Compound; Space group; Case; Theory; Result
Nb2Pt3S8; Pbam; -; r2SCAN; E_coh with spin-orbit coupling 4.84 eV/atom
MnCu2; #63; -; r2SCAN; volume 12.6 Å³/atom
Sc2BiSe; #166; -; r2SCAN; volume 23.6 Å³/atom
FeNiAs2; #11; double counting: fixed, bands: r2scan, kelvin: 600; r2SCAN+DMFT at 600 K with a fixed double counting; minimum of the magnetic-ion character at the VBM and at the CBM (DMFT, 0 if gapless or if the gap is set by a wide band) 0.00 %
ZrNi9Al2; #123; -; r2SCAN; incompressibility 197 GPa
Y2Ag3Sn; Fmmm; -; r2SCAN; "bare Drude plasma energy 3.21 eV; minimum unscreened ħω_p over polarizations 3.08 eV; lowest-energy plasmon 11.81 eV; plasmonic quality factor −ε1/ε2 at 633 nm 0.38; absorptance averaged over the solar spectrum in the opaque limit 43 %; visible light transmittance of a 10 nm film 38 %"
chalcopyrite LiGaTe2; I-42d; -; HSE06+D3; "high-frequency dielectric constant 6.56; lowest Γ-point optical vibrational wavenumber 48 cm^-1; maximum zone-center phonon frequency with LO-TO splitting 380 cm^-1"
K2IF; #129; -; r2SCAN+rVV10; "electric field gradient Vzz at I -1.47 ×10²¹ V/m²; asymmetry parameter of the electric field gradient at I 0.00; modulus of the iodine nuclear quadrupole coupling e²Qq/h 24.5 MHz; I NQR frequency ν_NQR (highest line) 7.35 MHz; electric field gradient Vzz at F -0.52 ×10²¹ V/m²; asymmetry parameter of the electric field gradient at F 0.00"
C17H16N2S; #2; -; r2SCAN+rVV10; electron effective mass m* 4.40 m_0
AuCu; #221; -; sX-LDA; calculated energy band gap 0.00 eV
AgUBr5; #15; -; r2SCAN+rVV10; "energy above hull (E_hull) 52 meV atom⁻¹; cohesive energy Ec 3.59 eV/atom; mass per unit volume 5.49 g/cm3; formation enthalpy with spin-orbit coupling -1.220 eV/atom"
Na3Mg2OsO6; #12; -; r2SCAN shifted to the HSE06 gap; "static refractive index n(0) 1.94; high-frequency dielectric constant 3.75; 589 nm refractive index 2.01; long-wavelength birefringence 0.116; optical birefringence at 589 nm 0.160; Abbe's number 13"
V2MoRh; #63; -; r2SCAN; "V-3d N(EF) per eV per V atom 1.12; Mo-4d N(EF) per eV per Mo atom 0.23; Rh-4d N(EF) per eV per Rh atom 0.54"
YBi3S6; #148; -; r2SCAN+rVV10; volume 27.4 Å³/atom
HfCoIrAl; #216; -; r2SCAN; "shortest Co–Al bond length 2.68 angstrom; shortest Hf–Co bond length 2.68 angstrom; shortest Hf–Ir bond length 2.68 angstrom"
1L-CdBr2/1L-PdSe2; -; -; HSE06 with r2SCAN's spin-orbit shift; "calculated bandgap of PdSe2 2.25 eV; calculated bandgap of CdBr2 4.38 eV"